{"formula": "GaSi2Sb", "sg": "Pm", "xc": "r2SCAN+rVV10", "unit cell volume (Z = 20) [Å³]": 1936}